{"formula": "ZnAl2Se4", "sg": "Fd-3m, no. 227", "case": "(100)-oriented surface, terminated by a half layer of Zn over 2 Se", "xc": "r²SCAN", "mean surface energy [J/m²]": 0.48, "filled surface states above valence top [eV]": 0.65, "empty surface states below conduction bottom [eV]": 0.30, "mean tensile surface stress averaged over directions [N/m]": 0.6}
{"formula": "TbCu4In", "sg": "F-43m, no. 216", "case": "(100)-oriented surface, terminated by Tb over 2 Cu and, on the other side, terminated by 2 Cu over In", "xc": "r²SCAN", "mean surface energy [J/m²]": 1.62, "mean tensile surface stress averaged over directions [N/m]": 2.4}
{"formula": "Ba5Sn3", "sg": "I4/mcm, no. 140", "case": "(112)-oriented surface, terminated by 2 Ba over Ba and, on the other side, terminated by Ba over 2 Ba", "xc": "r²SCAN", "mean surface energy [J/m²]": 0.49, "mean tensile surface stress averaged over directions [N/m]": 0.6}
{"formula": "CaCdSn", "sg": "P-62m, no. 189", "case": "(0001)-oriented surface, terminated by Ca3Sn over Cd3Sn2 and, on the other side, terminated by Cd3Sn2 over Ca3Sn", "xc": "r²SCAN", "mean surface energy [J/m²]": 0.98, "mean tensile surface stress averaged over directions [N/m]": 0.0}
{"formula": "CaAu5", "sg": "F-43m, no. 216", "case": "(111)-oriented surface, terminated by a half layer of Au over Au and Ca and, on the other side, terminated by a half layer of Au over 3 Au", "xc": "r²SCAN", "mean surface energy [J/m²]": 0.88, "mean tensile surface stress averaged over directions [N/m]": 1.3}
{"formula": "La4NiSn8", "sg": "Pmm2, no. 25", "case": "(010)-oriented surface, terminated by La2Sn4 over La2NiSn4 and, on the other side, terminated by La2NiSn4 over La2Sn4", "xc": "r²SCAN", "mean surface energy [J/m²]": 1.05, "mean tensile surface stress averaged over directions [N/m]": 0.6}
{"formula": "Zn2NiO4", "sg": "Imma, no. 74", "case": "(011)-oriented surface, terminated by 2 O (out of 3 O) over Zn and, on the other side, terminated by O (out of 3 O) over O, Zn2Ni, O, 3 O and Zn", "xc": "r²SCAN", "mean surface energy [J/m²]": 1.58, "mean tensile surface stress averaged over directions [N/m]": 1.8}
{"formula": "Ti4CO", "sg": "I41md, no. 109", "case": "(101)-oriented surface, terminated by Ti over Ti2O, Ti and C and, on the other side, terminated by O over Ti and Ti2C", "xc": "r²SCAN", "mean surface energy [J/m²]": 2.12, "mean tensile surface stress averaged over directions [N/m]": 1.0}
{"formula": "CdPd3O4", "sg": "Pm-3n, no. 223", "case": "(110)-oriented surface, terminated by Pd over CdO2 and, on the other side, terminated by PdO2 over Pd", "xc": "r²SCAN", "mean surface energy [J/m²]": 1.66, "mean tensile surface stress averaged over directions [N/m]": -0.2}
{"formula": "Sr2Pt4Al3Sn", "sg": "P-4m2, no. 115", "case": "(001)-oriented surface, terminated by a half layer of Sr over Al and, on the other side, terminated by a half layer of Sr over Pt", "xc": "r²SCAN", "mean surface energy [J/m²]": 1.23, "mean tensile surface stress averaged over directions [N/m]": 0.5}
{"formula": "MnO(SO4)", "sg": "C2/c, no. 15", "case": "(11-1)-oriented surface, terminated by O over O and O and, on the other side, terminated by O over Mn", "xc": "r2SCAN+U", "mean surface energy [J/m²]": 0.38, "mean tensile surface stress averaged over directions [N/m]": -0.7}
{"formula": "Ba3Rh2RuO9", "sg": "R3m, no. 160", "case": "(0001)-oriented surface, terminated by a half layer of O over Ru and, on the other side, terminated by a half layer of O over Ba", "xc": "r²SCAN", "mean surface energy [J/m²]": 1.59, "mean tensile surface stress averaged over directions [N/m]": 1.0}